With PET-OMat-S (machine-learned potential), we obtain for rubidium calcium bromide (Rb2CaBr4) (I4/mmm, no. 139) a unit-cell volume of 569.3 Å³ and a number of formula units Z of 2.
Calculations on the Ni-Cd-In compound Ni2CdIn (Fm-3m, no. 225) with r2SCAN meta-GGA yield a volume of the unit cell (Z = 4) of 237.6 Å³.
Calculations on Si8GeCSn6 (Cm) with DFT (PBE) yield a unit cell volume (Z = 2) of 779.5 Å³ and a volume per atom of 24.36 Å³.
Calculations on the Ni-Pt-Ag-Cu compound NiPtAg6Cu8 (Pm, no. 6) with EAM (force field) yield a unit cell volume of 226.5 Å³ and a number of atoms in the cell of 16.
Calculations on CoNb4S8 (P63/mmc) with r2SCAN meta-GGA yield a unit cell volume (26 atoms) of 464.6 Å³ and a volume per atom of 17.87 Å³.
With r2SCAN meta-GGA, we obtain for Li4ZrNbTe2O12 (P1, no. 1) a unit cell volume of 214.2 Å³ and a number of atoms in the cell of 20.
With DFT (PBE), we obtain for Hg2ZnCdTe4 (I-42m) a cell volume V of 552.3 Å³, a number of formula units Z of 2 and a volume per atom of 34.52 Å³.
Calculations on CdSnN2 (R3m) with PET-MAD-S 1.6 (machine-learned potential) yield a volume of the conventional unit cell (hexagonal axes, 12 atoms) of 189.3 Å³.
With PET-OMat-S (machine-learned potential), we obtain for the Nb-V-Al compound Nb5VAl2 (I4/mmm, no. 139) a cell volume of 274.4 Å³ and a number of formula units Z of 2.
With rVV10, we obtain for C16H11ISe (P1, no. 1) a cell volume (29 atoms) of 334.4 Å³.
With r2SCAN meta-GGA, we obtain for LaInGaSn (Pmmm) a unit-cell volume of 102.4 Å³ and a number of formula units Z of 1.
With r²SCAN+rVV10, we obtain for ThSiO4 (I41/amd) a cell volume V of 321.4 Å³ and a number of atoms in the cell of 24.